DFT results

compound  space group  functional  electron–phonon mass-enhancement parameter λ  relative contribution of the three lowest phonon branches to λ [%]  SC transition temperature (Tc) [K]  T_c (anisotropic) [K]  superconducting transition temperature from the McMillan formula [K]  Tc (Allen-Dynes) [K]
B1 Ir3 Sc1  Pm-3m  r2SCAN meta-GGA  0.38  43  0.17  0.22  0.17  0.17